Calculated properties

Cu2CdZnO4 in Cm | PET-OMat-S (machine-learned potential) | unit-cell volume (16 atoms): 209.2 Å³ | volume per atom: 13.07 Å³
RbLi6TaO6 (rubidium lithium tantalum oxide) in R-3m, rhombohedral | r2SCAN | conventional cell volume (hexagonal axes, 42 atoms): 425.9 Å³
GaAlNAs in P-4m2, tetragonal | r2SCAN | volume of the unit cell (8 atoms): 128.2 Å³
Ba3MnNb2O9 in P-3m1 | PBE | volume of the unit cell: 214.0 Å³ | number of formula units Z: 1